Simulation summary

amorphous Ta52Ba19Ti17Ge12 oxide / r2SCAN+rVV10 (remark: a learned potential made the glass) / S_vib(300 K) 2.57 k_B per atom / vibrational zero-point energy 69.5 meV per atom
amorphous Sb50Ge17Se33 / r2SCAN+rVV10 (remark: a learned potential made the glass) / S_vib(300 K) 5.30 k_B per atom / vibrational zero-point energy 22.4 meV per atom
amorphous BSiOxNy (B:Si = 53:47, O:N = 55:45) / r2SCAN+rVV10 (remark: a learned potential made the glass) / S_vib(300 K) 1.35 k_B per atom / vibrational zero-point energy 122 meV per atom
amorphous Al0.4Mg0.31Si0.29O1.49 / r2SCAN+rVV10 (remark: a learned potential made the glass) / S_vib(300 K) 1.72 k_B per atom / vibrational zero-point energy 91.0 meV per atom
Fe0.6Co0.28Zr0.06B0.06 glass / r²SCAN (remark: a learned potential made the glass) / S_vib(300 K) 3.46 k_B per atom / vibrational zero-point energy 39.4 meV per atom
amorphous HfYOxNy (Hf:Y = 78:22, O:N = 53:47) / r2SCAN+rVV10 (remark: a learned potential made the glass) / S_vib(300 K) 2.56 k_B per atom / vibrational zero-point energy 65.5 meV per atom
Co0.47Fe0.34B0.19 glass / r²SCAN (remark: a learned potential made the glass) / S_vib(300 K) 3.08 k_B per atom / vibrational zero-point energy 47.6 meV per atom
amorphous La52Nb48 oxide / r2SCAN+rVV10 (remark: a learned potential made the glass) / S_vib(300 K) 2.71 k_B per atom / vibrational zero-point energy 62.5 meV per atom
Co0.73Ta0.12Si0.09P0.06 glass / r²SCAN (remark: a learned potential made the glass; some cells are partly ordered) / S_vib(300 K) 3.54 k_B per atom / vibrational zero-point energy 38.5 meV per atom
Co0.77Ta0.05B0.18 glass / r²SCAN (remark: a learned potential made the glass) / S_vib(300 K) 3.18 k_B per atom / vibrational zero-point energy 46.5 meV per atom
amorphous Ta0.71Si0.24Ga0.05O2.33 / r2SCAN+rVV10 (remark: a learned potential made the glass) / S_vib(300 K) 2.30 k_B per atom / vibrational zero-point energy 79.0 meV per atom
amorphous Ta56Nb30Bi14 oxide / r2SCAN+rVV10 (remark: a learned potential made the glass) / S_vib(300 K) 2.54 k_B per atom / vibrational zero-point energy 69.5 meV per atom
amorphous Zn0.8Al0.2O1.1 / r2SCAN+rVV10 (remark: a learned potential made the glass) / S_vib(300 K) 2.59 k_B per atom / vibrational zero-point energy 65.2 meV per atom
amorphous Sn0.74Hf0.26O2 / r2SCAN+rVV10 (remark: a learned potential made the glass) / S_vib(300 K) 2.37 k_B per atom / vibrational zero-point energy 68.8 meV per atom
amorphous B0.6Li0.25Si0.15O1.325 / r2SCAN+rVV10 (remark: a learned potential made the glass) / S_vib(300 K) 1.59 k_B per atom / vibrational zero-point energy 116 meV per atom
amorphous Al0.44Nb0.29Hf0.27O1.925 / r2SCAN+rVV10 (remark: a learned potential made the glass) / S_vib(300 K) 2.04 k_B per atom / vibrational zero-point energy 78.5 meV per atom
amorphous Ti0.51Bi0.4Nb0.09O1.845 / r2SCAN+rVV10 (remark: a learned potential made the glass) / S_vib(300 K) 2.63 k_B per atom / vibrational zero-point energy 64.6 meV per atom
amorphous Zn0.62Ga0.17Si0.12In0.09O1.25 / r2SCAN+rVV10 (remark: a learned potential made the glass) / S_vib(300 K) 2.56 k_B per atom / vibrational zero-point energy 67.6 meV per atom
amorphous Sn0.52Zn0.28Ge0.2O1.72 / r2SCAN+rVV10 (remark: a learned potential made the glass) / S_vib(300 K) 2.41 k_B per atom / vibrational zero-point energy 69.0 meV per atom
amorphous Zn0.55In0.16Sn0.15Si0.14O1.37 / r2SCAN+rVV10 (remark: a learned potential made the glass) / S_vib(300 K) 2.53 k_B per atom / vibrational zero-point energy 68.0 meV per atom
amorphous Ge0.39Se0.53S0.08 / r2SCAN+rVV10 (remark: a learned potential made the glass) / S_vib(300 K) 4.64 k_B per atom / vibrational zero-point energy 29.3 meV per atom
amorphous Al49Zr20K17B14 oxide / r2SCAN+rVV10 (remark: a learned potential made the glass) / S_vib(300 K) 2.08 k_B per atom / vibrational zero-point energy 85.3 meV per atom
amorphous Hf0.64Sr0.36O1.64 / r2SCAN+rVV10 (remark: a learned potential made the glass) / S_vib(300 K) 2.74 k_B per atom / vibrational zero-point energy 61.0 meV per atom
amorphous Si66La34 oxynitride with 15% N / r2SCAN+rVV10 (remark: a learned potential made the glass) / S_vib(300 K) 2.07 k_B per atom / vibrational zero-point energy 88.8 meV per atom
amorphous Co82B12Ta6 / r²SCAN (remark: a learned potential made the glass) / S_vib(300 K) 3.39 k_B per atom / vibrational zero-point energy 42.4 meV per atom
Co0.63Ti0.14Ta0.12B0.11 glass / r²SCAN (remark: a learned potential made the glass) / S_vib(300 K) 3.40 k_B per atom / vibrational zero-point energy 41.6 meV per atom
amorphous In61Ge25Zr14 oxide / r2SCAN+rVV10 (remark: a learned potential made the glass) / S_vib(300 K) 2.53 k_B per atom / vibrational zero-point energy 66.3 meV per atom
amorphous Ag0.24Se0.76 / r2SCAN+rVV10 (remark: a learned potential made the glass) / S_vib(300 K) 5.46 k_B per atom / vibrational zero-point energy 21.8 meV per atom
amorphous C-Si-N-H (17 at.% Si, 11 at.% N and 7 at.% H, balance C, density 2.891 g/cm³) / r2SCAN+rVV10 (remark: a learned potential made the glass; the alloy has partly unmixed) / S_vib(300 K) 0.779 k_B per atom / vibrational zero-point energy 155 meV per atom
Al–W glass (75 at.% Al and 25 at.% W) / r²SCAN (remark: a learned potential made the glass; some cells are partly ordered) / S_vib(300 K) 3.27 k_B per atom / vibrational zero-point energy 43.5 meV per atom
amorphous Al0.84Hf0.16O1.58 / r2SCAN+rVV10 (remark: a learned potential made the glass) / S_vib(300 K) 1.72 k_B per atom / vibrational zero-point energy 87.1 meV per atom
amorphous Ga0.14Ge0.29Te0.17Se0.4 / r2SCAN+rVV10 (remark: a learned potential made the glass) / S_vib(300 K) 4.93 k_B per atom / vibrational zero-point energy 25.4 meV per atom